r²SCAN gives Al3NPAs (P3m1) a unit cell volume of 105.4 Å³ and a number of formula units Z of 1.
r²SCAN predicts that V6Co16Si7 (Fm-3m) has a unit cell volume (Z = 4) of 1307 Å³ and a volume per atom of 11.27 Å³.
WC gives cubic perovskite BaFeO3 a unit cell volume of 59.32 Å³ and a number of atoms in the cell of 5.
r²SCAN gives Mg2GeSe3 (P-3m1) a unit cell volume of 128.0 Å³ and a number of atoms in the cell of 6.
r²SCAN gives RbBS2 (R-3c) a unit cell volume (hexagonal axes, Z = 18) of 1984 Å³.
HSE06 predicts that Ti3Ge (Cmcm) has a unit cell volume (16 atoms) of 253.7 Å³.
HSE06 gives Ca2AlO3Br (P4/nmm) a unit cell volume of 217.1 Å³ and a number of atoms in the cell of 14.
r²SCAN gives Sc4Be3Si5 (P-6m2) a unit cell volume (12 atoms) of 184.8 Å³.
PBEsol gives Hf2AgPdCu2 (I4/mmm) a unit cell volume of 382.9 Å³ and a number of formula units Z of 4.
r²SCAN predicts that YBi2PuO8 (C2/m) has a unit cell volume of 390.0 Å³ and a number of formula units Z of 2.
MACE-MPA-0 (machine-learned potential) predicts that Dy2O2Se (P-3m1) has a unit cell volume of 87.53 Å³, a number of atoms in the cell of 5 and a volume per atom of 17.51 Å³.
r²SCAN gives PdAl3 (Cmcm) a unit cell volume of 268.8 Å³, a number of formula units Z of 4 and a volume per atom of 16.80 Å³.
PBEsol gives Al6N4PAs (P3m1) a unit cell volume of 162.0 Å³ and a number of atoms in the cell of 12.
r²SCAN predicts that LiGdCl4 (I41/a) has a unit cell volume (24 atoms) of 551.8 Å³.
PBE predicts that NaPd (Pm-3m) has a unit cell volume of 37.32 Å³, a number of formula units Z of 1 and a volume per atom of 18.66 Å³.
r²SCAN gives EuPtIn (Pnma) a unit cell volume (Z = 4) of 280.2 Å³ and a volume per atom of 23.35 Å³.
PBEsol predicts that pseudobrookite-type Al2TiO5 has a unit cell volume of 325.2 Å³ and a number of formula units Z of 4.
PBEsol gives Na2YBiO4 (P2/m) a unit cell volume (8 atoms) of 114.5 Å³.
GFN1-xTB (tight binding) predicts that MoSSe (P-6m2) (remark: doubtful: it relaxed to a cell whose proportions differ from the given one's by over 8%) has a unit cell volume of 113.9 Å³, a number of formula units Z of 2 and a volume per atom of 18.99 Å³.
r2SCAN+U predicts that Ti7W6O30 (P1) has a unit cell volume of 1057 Å³, a number of atoms in the cell of 86 and a volume per atom of 12.29 Å³.
PBE gives rock-salt CsCl (Fm-3m) a unit cell volume (Z = 4) of 352.4 Å³ and a volume per atom of 44.05 Å³.
r²SCAN predicts that OsRh7Ge4 (Pm) has a unit cell volume (12 atoms) of 166.8 Å³.
PBEsol gives AgBaOH (P4/nmm) a unit cell volume of 124.0 Å³ and a number of atoms in the cell of 8.
HSE06+D3(BJ) predicts that GeAs (C2/m) has a unit cell volume of 182.0 Å³ and a number of formula units Z of 4.
r2SCAN+rVV10 gives Al(OH)F2·H2O (Cm) a unit cell volume (16 atoms) of 130.7 Å³.
PET-OMat-S (machine-learned potential) predicts that PdCoNi6 (R-3m) has a unit cell volume (hexagonal axes, 24 atoms) of 276.2 Å³.
HSE06 gives Sr6SnGeNF (F-43m) a unit cell volume of 1109 Å³, a number of formula units Z of 4 and a volume per atom of 27.73 Å³.
r²SCAN gives SnPb2O6 (C2/m) a unit cell volume (18 atoms) of 252.0 Å³ and a volume per atom of 14.00 Å³.
r²SCAN predicts that SnTa3(PO4)6 (R3) has a unit cell volume (hexagonal axes) of 1454 Å³, a number of formula units Z of 3 and a volume per atom of 14.25 Å³.
r²SCAN gives Ag3AlB8 (P6/mmm) a unit cell volume (12 atoms) of 120.6 Å³.
HSE06+D3 gives CuCl2 (Pnnm) a unit cell volume of 127.4 Å³ and a number of atoms in the cell of 6.
r²SCAN predicts that TiSiO4 (Cmmm) has a unit cell volume of 109.3 Å³, a number of formula units Z of 2 and a volume per atom of 9.105 Å³.